## TiN(001) bonded to polar orthorhombic hafnia-type ZrO$_{2}$(210)
r2SCAN+rVV10 results
vertical distance across the interface: 1.97 Å

## Mo(110) bonded to CdF$_{2}$(110)
r2SCAN+rVV10 results
vertical distance across the interface: 1.43 Å

## Pb(111) bonded to BP(110)
r2SCAN+rVV10 results
vertical distance across the interface: 2.29 Å

## Nb(110) on NaCl(001) (rock salt structure)
r2SCAN+rVV10 results
vertical distance across the interface: 2.98 Å